Hf₂ON₂ in P1, hafnium interstitial (Hfᵢ) by HSE06 => ε(+1/0) − Ev 2.95 eV, Ec − ε(+1/0) 0.22 eV
hexagonal NiS, temperature: 300 by r2SCAN => r2SCAN BTE 4ph share of heat-carrying phonon scattering at T = 300 K 7.0 %, cutoff MFP giving half of the total lattice thermal conductivity at 300 K by the BTE with the r2SCAN meta-GGA 12.1 nm, κL(isotopically pure)/κL(natural) − 1 (r2SCAN, 300 K) 1.9 %
FeNi₁₂Si₃ in P4/mmm by r2SCAN => EFG tensor eigenvalue Vzz for Fe 1.55 ×10²¹ V/m², (Vxx − Vyy)/Vzz at the Fe site 0.00
La₂US₅ in Pnma by r2SCAN => EFG tensor eigenvalue Vzz for La 7.44 ×10²¹ V/m², (Vxx − Vyy)/Vzz at the La site 0.28, unsigned quadrupole coupling constant (QCC) of La 37.1 MHz, maximum lanthanum nuclear quadrupole resonance (NQR) frequency 7.88 MHz
NiBr₂ in R3̄m by r²SCAN+U+rVV10 (remark: without LO-TO splitting) => highest Γ-point phonon frequency 227 cm-1
(2 2 1̄) clinopyroxene CaMnSi₂O₆ surface by r²SCAN+U => surface energy γ 1.09 J m-2
glassy Si₂₂.₅Zn₁₂.₈Sr₃.₅O₆₁.₂ by r²SCAN+rVV10 (remark: a learned potential made the glass) => Cahill-Pohl lower limit to the thermal conductivity at 300 K 0.88 W/mK, κ_min (Cahill-Pohl, high-T limit) 0.97 W/mK, longitudinal elastic wave speed 4.76 km/s, transverse sound velocity 2.65 km/s
BaCo₂V₂O₈ in R3̄ by HSE06 => clamped-ion dielectric permittivity ε(∞) 4.08, n 2.02, refractive index anisotropy (Δn) 0.068, reflectivity below the band gap 0.114, clamped-ion polarisability 20.2 Å³ per formula unit
BaLa₂Ti₃O₁₀ in P2₁/m by r2SCAN => dNN(Ti–O) 1.75 Å, dNN(La–O) 2.42 Å, dNN(Ba–O) 2.68 Å
CrWN₂ in Cm, -0.75% biaxial strain in the (001) plane by CHGNet 0.3.0 (machine-learned potential) => volume 9.4 Å3/atom
PoSe2 in R-3m by r²SCAN+rVV10 => harmonic average of the effective mass of holes over crystal directions 0.471 m_0, Hill shear modulus 16.10 GPa, Young's modulus (Voigt–Reuss–Hill average) 40.78 GPa, elastic tensor component C11 77.99 GPa, elastic tensor component C12 23.05 GPa
Ca₂BiAt in R3̄m by r²SCAN+rVV10 => computed band gap Eg 1.25 eV
γ-Ni₂SiO₄, rhenium replacing silicon (Re_Si), 1 in 8 by DD-r²SCANH (remark: doubtful: the cells may be in different spin or electronic states, so their differences needn't come from the stated change) => computed max. energy gap near EF 2.315 eV, computed energy of the lowest unoccupied state relative to the highest occupied state 0.000 eV
Gd₄O₄Se₃ in Amm2 by HSE06 => phonon mean free path at which the normalized cumulative κL reaches 0.5 (BTE with HSE06, T = 300 K) 16.1 nm, relative weight of the four-phonon channel in the scattering of phonons that carry heat, from HSE06-based Boltzmann transport at 300 K 5.0 %
YPt₆Sb in P4/mmm by r2SCAN => incompressibility 198 GPa
Y₂Sc₂CBi₂ in I4/mmm by r2SCAN => n(Y 4d) per atom summed over filled states 2.1, n(Sc 3d) per atom summed over filled states 1.8, occupied Sc 3d band center relative to the Fermi level -2.52 eV, n(C 2p) per atom summed over filled states 3.5, occupied C 2p band center relative to the Fermi level -2.87 eV, n(Bi 6s) per atom summed over filled states 1.6
Mn2ZrTaO8 in Cmmm by r²SCAN+U => DOS(EF) (with SOC) 0.15 per eV per atom
K2Li4LaAcAs4 in C2/m, -0.5% biaxial strain in the (001) plane by PBEsol (remark: without LO-TO splitting) => highest Γ-point phonon frequency 389 cm-1
Y₆WO₁₂ in R3̄, magnesium replacing yttrium (Mg_Y) by r²SCAN with HSE06 band edges (remark: further charges may be stable) => ZPL energy for electron capture by the 0 charge state 3.45 eV, relaxation energy for electron capture in charge state 0 1.37 eV, mean phonon energy Eph for capture of an electron by the 0 charge state 54 meV, lower-bound estimate of the Huang–Rhys parameter S for electron trapping in charge state 0 25.3, classical electron capture barrier for charge state 0 0.79 eV, photoluminescence peak energy for radiative recombination of a conduction-band electron with the defect in charge state 0 2.08 eV
Mg₄Al₆S₁₃ in I4̄3m by r2SCAN => formation enthalpy -1.35 eV atom⁻¹
ScPd₉Cu₂ in P4/mmm by r2SCAN => reflectance (λ = 450 nm) 60 %, reflectance (λ = 550 nm) 58 %, reflectance (λ = 633 nm) 63 %, reflectance (λ = 650 nm) 65 %
TiW₃C₂N₂ in P3m1 by HSE06 => volume 10.1 Å3/atom
(0 0 1) Bi₅Se₈ surface in F4̄3m, 6.0 Å film by HSE06 (remark: doubtful: it includes the strain energy of another functional's geometry) => surface energy γ 0.12 J m-2
NbPt2 in Immm, +3% uniaxial strain along [010] by optB86b-vdW => computed band gap Eg 0.00 eV